First-principles data

When calcium iron oxide (Ca2FeO3) [P-3m1, trigonal] is calculated with LDA, the largest spin moment on one atom is 3.675 μB.

When Nb2CuZn [P4/mmm] is calculated with r2SCAN, the quadrupole coupling size (Cu) is 10.9 MHz, the highest NQR line (Cu) is 5.47 MHz, the field gradient Vzz (Zn) is -3.53 ×10²¹ V/m², the field gradient's asymmetry (Zn) is 0.00, the quadrupole coupling size (Zn) is 10.4 MHz and the highest NQR line (Zn) is 3.12 MHz.

When C16H6O8Zn2 [C2/c, monoclinic] is calculated with r2SCAN+rVV10, the electron effective mass is 8.00 electron masses.

When Fm-3m CaF2(110) on R-3c NdAlO3(10-14) is calculated with r2SCAN+rVV10 with HSE06 band edges (remark: 4f levels left out), the valence offset (film less substrate) is -2.78 eV and the conduction offset (film less substrate) is 1.04 eV.

When Au(O2)F [C2221] is calculated with r2SCAN+rVV10, the energy above hull is 145 meV/atom, the cohesive energy is 2.96 eV/atom, the density is 7.65 g/cm³ and the formation energy with spin-orbit coupling is -0.367 eV/atom.

We ran r2SCAN on indium oxyfluoride (InOF) [Fddd, orthorhombic] (remark: has imaginary modes) and found that its electronic permittivity is 3.48, its refractive index is 1.86, its birefringence is 0.030, its reflectance below the gap is 0.091, its electronic polarisability is 4.09 Å³ per formula unit and its highest polar longitudinal frequency is 594 cm-1.

We ran r2SCAN+D3(BJ)-ATM on a (110)-oriented ordered Sn0.25Ge0.75 surface [Pmm2, orthorhombic] (H-capped slab of thickness 10.6 Å) and found that its surface electron affinity is 3.55 eV.

When ordered Mg0.5Cd0.25Zn0.25Se [I-42m, tetragonal] is calculated with PBEsol, the shear modulus (Hill average) is 17.50 GPa, the Young's modulus (Hill average) is 47.24 GPa, the elastic constant C11 is 66.75 GPa, the elastic constant C12 is 46.15 GPa, the elastic constant C13 is 45.20 GPa and the elastic constant C33 is 64.87 GPa.